DFT results

Compound	Case	Method	Remark	Result	experiment
cubic TaN(100)/trigonal Te(10-10)	-	r2SCAN+rVV10 with HSE06 band edges	this method failed a lab check: a barrier's change between two metals on one substrate	Schottky barrier Φn 0.367 eV; Schottky barrier Φp 0.0452 eV	-
cubic PdCu3(100)/trigonal HfS2(0001)	-	r2SCAN+rVV10 with HSE06 band edges	this method failed a lab check: a barrier's change between two metals on one substrate	Schottky barrier Φn 0.27 eV; Schottky barrier Φp 1.58 eV	-
diamond(001) covered by NiSb2	-	r2SCAN with HSE06 band edges	this method failed its lab check	Schottky barrier Φn 4.42 eV; Schottky barrier Φp 0.88 eV	-
AlSb(001) covered by Ti2AlC	-	r2SCAN with HSE06 band edges	this method failed a lab check: a barrier's change between two contacts on one III–V crystal; this method failed a lab check: a barrier's change between two nitrides or other such compounds on Si or Ge	Schottky barrier Φn 1.01 eV; Schottky barrier Φp 0.56 eV	-
interface between Ag(111) and baddeleyite-type HfO2(001)	-	r2SCAN+rVV10 with HSE06 band edges	-	Schottky barrier Φn 1.62 eV	-
InAlAs2(110) covered by Sc	-	r2SCAN with HSE06 band edges	this method failed a lab check: a barrier's change between two contacts on one III–V crystal; this method failed a lab check: a barrier's change between two nitrides or other such compounds on Si or Ge	Schottky barrier Φn 0.328 eV; Schottky barrier Φp 1.03 eV	-
cubic Au(111)/hexagonal WSe2(0001)	-	r2SCAN+rVV10 with HSE06 band edges	this method failed a lab check: a barrier's change between two metals on one substrate	Schottky barrier Φn 0.757 eV; Schottky barrier Φp 0.659 eV	-
cubic Cu(110)/rhombohedral Al2O3(01-12)	-	r2SCAN+rVV10 with HSE06 band edges	this method failed a lab check: a barrier's change between two metals on one substrate	Schottky barrier Φn 3.69 eV; Schottky barrier Φp 4.51 eV	Cu on Al2O3 (amorphous): Schottky barrier for electrons = 3.6 eV (ALD film on (100) Si, not crystallized, internal photoemission)
LuSi on InGaP2(110)	-	r2SCAN with HSE06 band edges	this method failed its lab check	Schottky barrier Φn 0.73 eV; Schottky barrier Φp 1.00 eV	-
BeTe(001) covered by Sb	-	r2SCAN with HSE06 band edges	this method failed a lab check: a barrier's change between two contacts on one III–V crystal; this method failed a lab check: a barrier's change between two nitrides or other such compounds on Si or Ge	Schottky barrier Φn 1.96 eV; Schottky barrier Φp 0.45 eV	-
cubic Au(111)/orthorhombic MgSiN2(010)	-	r2SCAN+rVV10 with HSE06 band edges	this method failed a lab check: a barrier's change between two metals on one substrate	Schottky barrier Φn 3.29 eV; Schottky barrier Φp 2.30 eV	-
orthorhombic Cu3Ge(100)/orthorhombic Ag2SiO3(010)	-	r2SCAN+rVV10 with HSE06 band edges	this method failed a lab check: a barrier's change between two metals on one substrate	Schottky barrier Φn 0.20 eV; Schottky barrier Φp 1.82 eV	-
Al_(Ge,Si) at the NiSi0.5Ge0.5(010)/Si0.5Ge0.5(001) interface	1.62×10¹⁴/cm²	r2SCAN	the Fermi level reaches a band edge; an idealized interface; this method failed its lab check	electron barrier height 0.56 eV; valence-band Schottky barrier 0.04 eV	-
hexagonal Pd2Si(0001)/orthorhombic Rb2S3(110)	-	r2SCAN+rVV10 with HSE06 band edges	this method failed a lab check: a barrier's change between two metals on one substrate	Schottky barrier Φn 1.18 eV; Schottky barrier Φp 1.21 eV	-
orthorhombic NbB(001)/hexagonal MoSe2(0001)	-	r2SCAN+rVV10 with HSE06 band edges	this method failed a lab check: a barrier's change between two metals on one substrate	Schottky barrier Φn 0.39 eV; Schottky barrier Φp 1.01 eV	-
Ge in place of Si at the interface of C49-TiSi2(131) on Si(111)	1.3×10¹⁴ per cm²	HSE06	an idealized interface; the same calculation in r2SCAN failed its lab check	electron barrier height 0.88 eV; valence-band Schottky barrier 0.27 eV	-
CdS(0001) covered by LaGa2	-	r2SCAN with HSE06 band edges	this method failed its lab check	Schottky barrier Φn -0.81 eV; Schottky barrier Φp 2.98 eV	-
monolayer h-BN on Co(0001)	-	r2SCAN+rVV10 with HSE06 band edges	-	Schottky barrier Φn 2.022 eV; Schottky barrier Φp 3.599 eV	-
trigonal Sc2C(10-10)/cubic CaO(100), lattice match 2	-	r2SCAN+rVV10 with HSE06 band edges	this method failed a lab check: a barrier's change between two metals on one substrate	Schottky barrier Φn 0.934 eV; Schottky barrier Φp 4.38 eV	-
cubic Au(111)/cubic BeTe(111)A, lattice match 4	-	r2SCAN+rVV10 with HSE06 band edges	this method failed a lab check: a barrier's change between two metals on one substrate	Schottky barrier Φn 1.83 eV; Schottky barrier Φp 0.559 eV	-
interface between W(110) and layered boron nitride-type BN(0001)	-	r2SCAN+rVV10 with HSE06 band edges	-	Schottky barrier Φn 3.10 eV	-
Al(111) contact to single-layer ZrSe2	-	r2SCAN+rVV10 with HSE06 band edges	this method failed a lab check: a barrier's change between two contacts, against spectra	Schottky barrier Φn 0.240 eV; Schottky barrier Φp 0.803 eV	-
GaN(0001) covered by SrVO3	-	r2SCAN with HSE06 band edges	this method failed its lab check	Schottky barrier Φn 0.29 eV; Schottky barrier Φp 2.86 eV	-
cubic Na(110)/orthorhombic AlGaN2(100) [wurtzite (11-20)]	-	r2SCAN+rVV10 with HSE06 band edges	this method failed a lab check: a barrier's change between two metals on one substrate	Schottky barrier Φn 1.53 eV; Schottky barrier Φp 2.86 eV	-
cubic Mo(111)/tetragonal WO3(001)	-	r2SCAN+rVV10 with HSE06 band edges	this method failed a lab check: a barrier's change between two metals on one substrate	Schottky barrier Φn -0.772 eV; Schottky barrier Φp 2.44 eV	-
AlSb(110) covered by Cd	-	r2SCAN with HSE06 band edges	this method failed a lab check: a barrier's change between two contacts on one III–V crystal; this method failed a lab check: a barrier's change between two nitrides or other such compounds on Si or Ge	Schottky barrier Φn 1.19 eV; Schottky barrier Φp 0.38 eV	-
Ge(111) covered by Cu	-	r2SCAN with HSE06 band edges	-	Schottky barrier Φn 0.56 eV; Schottky barrier Φp 0.09 eV	Cu on Ge: Schottky barrier for electrons = 0.52 eV (300 K)
cubic VIr3(110)/orthorhombic YCrO3(100)	-	r2SCAN+rVV10 with HSE06 band edges	this method failed a lab check: a barrier's change between two metals on one substrate	Schottky barrier Φn 2.25 eV; Schottky barrier Φp 2.19 eV	-
amorphous Sr0.7Sc0.3O1.15 on GaN	-	r2SCAN with hybrid band edges	a learned potential made the glass; this method failed a lab check: barrier for electrons	conduction band discontinuity ΔEc (positive if higher in Sr0.7Sc0.3O1.15) 1.614 eV	-
NiAs2 on Ge(001)	-	r2SCAN with HSE06 band edges	this method failed its lab check	Schottky barrier Φn 0.59 eV; Schottky barrier Φp 0.06 eV	-
P6/mmm LaGa2(10-12) on I-42d AgAlSe2(101)	-	r2SCAN+rVV10 with HSE06 band edges	this method failed a lab check: a barrier's change between two metals on one substrate	Schottky barrier Φn 0.451 eV; Schottky barrier Φp 1.86 eV	-
ZnSe(110) covered by Bi	-	r2SCAN with HSE06 band edges	this method failed a lab check: a barrier's change between two contacts on one III–V crystal; this method failed a lab check: a barrier's change between two nitrides or other such compounds on Si or Ge	Schottky barrier Φn 0.62 eV; Schottky barrier Φp 1.67 eV	Bi on ZnSe: Schottky barrier for electrons = 1.14 eV (300 K, n-type, highest reported value)